Calculated properties

r²SCAN gives LaTlInAsSe4 (P2/m) a cell volume V of 231.7 Å³ and a number of formula units Z of 1.
r²SCAN+rVV10 gives Cs2NaNiPd2RhTe6 (C2/m) a cell volume V of 770.4 Å³ and a number of atoms in the cell of 26.